Simulation summary

compound & space group & system & method & CO adsorption energy (HSE06+D4) [eV] \\
\hline
silver aluminum oxide & P63/mmc, hexagonal & (10-10)-oriented surface, slab: large & the study of adsorption in HSE06+D4 (starting from r2SCAN's structures) & -0.52 \\